Simulation summary

Formula, Symmetry, Functional, States at the Fermi level per eV per atom of its element (La 5d), States at the Fermi level per eV per atom of its element (La 4f), States at the Fermi level per eV per atom of its element (Pt 5d), States at the Fermi level per eV per atom of its element (Zn 3d), States at the Fermi level per eV per atom of its element (Ga 4s), States at the Fermi level per eV per atom of its element (Ga 4p)
La2Pt4ZnGa3, P-4m2, r²SCAN, 1.05, 0.13, 0.48, 0.016, 0.058, 0.68